DFT results

When a cubic LaZn(110)/cubic AlP(110) stack is calculated with r2SCAN+rVV10 (remark: this method failed a lab check: work of separation), the work of interfacial separation is 2.08 J m-2.
We ran r2SCAN + spin-orbit coupling on valence-band holes in tetragonal Ba₈Bi₄H₂O (I4/mmm, #139) (remark: The undoped crystal's own electrons and holes change the coefficient by 10 μV/K or more up to 10¹⁸ per cm³ at 600 K and up to 10¹⁹ at 900 K, and the second set's often at heavier doping and lower temperature too. Those values hang on the gap, and on giving electrons and holes the same relaxation time. r2SCAN usually makes a gap too narrow) and found that its Seebeck coefficient at 600 K and a carrier concentration of 1e+18 cm⁻³ is 282 uV/K, its Seebeck coefficient at 600 K and a carrier concentration of 1e+19 cm⁻³ is 248 uV/K and its Seebeck coefficient at 600 K and a carrier concentration of 1e+20 cm⁻³ is 97 uV/K.
We ran r2SCAN+rVV10 on orthorhombic NaCdAuTe₂ (Pccm, #49) and found that its number of electrons in occupied 5p states per Te atom is 4.9 and its VBM-referenced center of mass of the occupied Te 5p partial DOS is -1.82 eV.
We ran HSE on Al on Mg's site in MgAl2S4 (Pnma) (remark: further charges may be stable) and found that its (+/0) defect level above the top of the valence band is 3.61 eV and its (+/0) defect level below the bottom of the conduction band is 0.46 eV.
We ran r²SCAN on ordered inverse spinel MgIn₂O₄ (P4₁22, #91) and found that its largest linear electro-optic coefficient is 0.02 pm/V, its maximum electro-optic figure of merit n³r is 0.19 pm/V and its maximum electro-optic figure of merit n³r/ε (ε along the field) is 0.02 pm/V.
We ran r²SCAN on Pt2CuSn (Pmmn) and found that its number of electrons in occupied 5p states per Sn atom is 2.8 and its occupied Sn 5p band center relative to the Fermi level is -4.89 eV.
When double perovskite Ba2MgWO6 (Fm-3m) is calculated with r²SCAN, the r2SCAN Eg w/o SOC is 3.33 eV.
We ran r²SCAN on ZrRuO4 (I41md) and found that its largest local moment is 1.05 μB, its net magnetization is 0.00 T and its energy change from FM to the most stable non-FM ordering is -92 meV per magnetic atom.